DFT results

compound	space group	functional	result
Ti3Sn	Pm-3m	revPBE	volume of the conventional unit cell (4 atoms) 73.68 Å³
ordered Ta0.5Nb0.5Mo	P2/m	SevenNet-l3i5 (machine-learned potential)	volume of the conventional unit cell (4 atoms) 67.94 Å³
Ru3ZnGa2	P4/mmm	DFT (PBEsol)	volume of the conventional unit cell 79.92 Å³; number of atoms in the cell 6
InSc2BN4	Pm	DFT (PBEsol)	volume of the conventional unit cell (Z = 1) 97.34 Å³
SnZr2	I4/mcm	AM05	volume of the conventional unit cell 267.1 Å³; number of formula units Z 4
Na6Cd2O8	R3m	r2SCAN meta-GGA	volume of the conventional unit cell (hexagonal axes) 615.8 Å³; number of formula units Z 3; volume per atom 12.83 Å³
Ta3Pt	Pm-3n	DFT-LDA	volume of the conventional unit cell (Z = 2) 132.3 Å³
zinc-blende gallium(III) antimonide	-	PBEsol+D3	volume of the conventional unit cell 228.7 Å³; number of atoms in the cell 8
AgNaO2	C2/m	SCAN	volume of the conventional unit cell (8 atoms) 101.8 Å³
HgNa2S2	C2/m	r2SCAN+rVV10	volume of the conventional unit cell 240.5 Å³; number of formula units Z 2; volume per atom 24.05 Å³
SnCaK2O4	P2/m	r2SCAN+D3(BJ)	volume of the conventional unit cell (8 atoms) 117.4 Å³
In3Y2N5	Cmc21	r2SCAN meta-GGA	volume of the conventional unit cell (40 atoms) 615.2 Å³
NiPdSi	P-62m	DFT (PBE)	volume of the conventional unit cell 115.0 Å³; number of formula units Z 3; volume per atom 12.78 Å³
strontium diiodide	P63/mmc	vdW-DF3-opt2	volume of the conventional unit cell (6 atoms) 220.4 Å³
β-tin Si	I41/amd	r2SCAN meta-GGA	volume of the conventional unit cell 61.04 Å³; number of atoms in the cell 4; volume per atom 15.26 Å³
CuMnAu4	P2/m	DFT (PBEsol)	volume of the conventional unit cell (Z = 1) 93.77 Å³
Cs5OBr2	C2	r2SCAN+rVV10	volume of the conventional unit cell (16 atoms) 853.3 Å³
GeV3C3Sn	Pmm2	r2SCAN meta-GGA	volume of the conventional unit cell 116.5 Å³; number of formula units Z 1
IrThI	P4/nmm	r2SCAN meta-GGA	volume of the conventional unit cell (Z = 2) 183.5 Å³; volume per atom 30.59 Å³
green phase CuDy2BaO5	-	PBE0	volume of the conventional unit cell (36 atoms) 490.3 Å³; volume per atom 13.62 Å³
Ga2AlP2Sb	Cm	PET-OMAD-S (machine-learned potential)	volume of the conventional unit cell 271.7 Å³; number of formula units Z 2
Al2Ti5C2N	R-3m	r2SCAN meta-GGA	volume of the conventional unit cell (hexagonal axes) 386.5 Å³; number of atoms in the cell 30
La3LiGe3	Cmcm	r2SCAN meta-GGA	volume of the conventional unit cell 732.8 Å³; number of atoms in the cell 28
HgAl2Te4	P-42m	PET-OMAD-S (machine-learned potential)	volume of the conventional unit cell 221.5 Å³; number of formula units Z 1
HgTlCl3	Pnma	vdW-DF2	volume of the conventional unit cell (Z = 4) 619.6 Å³
ordered Cs0.5Na0.5MgAs0.25P0.75	I4mm	DFT-LDA	volume of the conventional unit cell (24 atoms) 621.9 Å³
Sc3MgRh4	R-3m	r2SCAN meta-GGA	volume of the conventional unit cell (hexagonal axes, 24 atoms) 385.4 Å³
AgCsTe	P63/mmc	DFT (PBEsol)	volume of the conventional unit cell (6 atoms) 216.4 Å³
LiCa2Si3	P6/mmm	DFT (PBEsol)	volume of the conventional unit cell 245.8 Å³; number of formula units Z 2
Ni2HfGe2	I4/mmm	HSE12s+SOC	volume of the conventional unit cell (Z = 2) 143.6 Å³
AlTb16P15	Im-3m	DFT (PBEsol)	volume of the conventional unit cell (Z = 2) 1432 Å³
ordered AlSb0.5As0.5	P-4m2	HSEsol	volume of the conventional unit cell (4 atoms) 102.1 Å³; volume per atom 25.52 Å³